Simulation summary

sodium vanadium selenide (NaV3Se4) [C2/m]; r2SCAN; magnetic moment: 0.00 μB/formula unit
TcMn4Os3 intermetallic [P-6m2]; r2SCAN; total magnetic moment: 0.00 μB per formula unit
CeGdO2Te [I4mm]; r2SCAN; net moment per formula unit: 0.00 μB
Pt5ZnGa2 intermetallic [Cmmm]; r2SCAN; total magnetic moment: 0.00 μB per formula unit
Ce4ThN5H4 [I-4]; r2SCAN; total spin moment per formula unit: 1.00 μB
MgMnSbO6 [P-31c]; r²SCAN+U; net moment: 2.00 μB/formula unit
copper germanide (CuGe3) [R-3m]; r2SCAN; magnetic moment per formula unit: 0.00 μB
EuCrBC [Pmmn]; PBE+U (remark: another spin order may be lower); total spin moment per formula unit: 7.05 μB
protactinium monocarbide [P63/mmc]; r2SCAN; magnetic moment: 0.00 μB/formula unit
rubidium manganese iron sulfide (RbMnFeS3) [Ama2]; r2SCAN; total magnetic moment per formula unit: 0.00 μB
Sn2OSe [Pnma]; r2SCAN; magnetic moment per formula unit: 0.00 μB
FeNi3Al4 intermetallic [Im-3m]; r2SCAN; total spin moment: 1.53 μB/formula unit
Ba2SrTeO6 [Fm-3m]; HSE06; magnetic moment: 0.00 μB/formula unit
yttrium scandium gold antimonide (YSc2Au3Sb4) [I-42d]; r²SCAN+rVV10; magnetic moment: 0.00 μB per formula unit
Pt2FeCo [Imm2]; SOGGA; magnetic moment per formula unit: 5.51 μB
KLiMnI4 [I-4]; r²SCAN+U+rVV10; magnetic moment: 0.00 μB per formula unit
Mn6NiPt [P4/mmm]; r2SCAN; magnetic moment per formula unit: 7.91 μB
AlSbO3 [P-31m]; r²SCAN+D4; net moment: 0.00 μB/formula unit
Sn2Se3 [P-3m1]; r2SCAN; total magnetic moment per formula unit: 0.00 μB
CaCo3O5 [Cmcm]; r2SCAN; net moment per formula unit: 0.00 μB
calcium aluminum nitride (Ca3AlN3) [P21/c]; r2SCAN; total magnetic moment: 0.00 μB per formula unit
strontium calcium titanium oxide (SrCaTiO4) [P4/nmm]; r²SCAN+rVV10; net magnetic moment: 0.00 μB/formula unit
BaMgSbF [P4/nmm]; r²SCAN+rVV10; magnetic moment: 0.00 μB per formula unit
lithium zinc silicide (LiZnSi) [P-6m2]; r2SCAN; net moment: 0.00 μB/formula unit
Ca2CuFeO3S [P4/nmm]; HISS (remark: other calculations of this phase find no net moment); total spin moment: 5.00 μB/formula unit
thallium cobalt chloride (Tl3CoCl6) [P21/c]; r²SCAN+U; total magnetic moment per formula unit: 2.12 μB
potassium manganese chloride [R-3c]; r²SCAN+U; total spin moment: 0.00 μB per formula unit
FeGaO(PO4) [C2/m]; r2SCAN; total spin moment: 0.00 μB/formula unit
barium scandium selenide (Ba2Sc2Se5) [Pnna]; r2SCAN; net moment per formula unit: 0.00 μB
sodium tin oxide (Na2Sn2O5) [Cmcm]; r2SCAN; net moment per formula unit: 0.00 μB
Ti4Ta7C7F2 [P3m1]; r2SCAN; total magnetic moment: 0.00 μB per formula unit
spinel ZnCr2Se4; RPBE; net moment: 6.00 μB per formula unit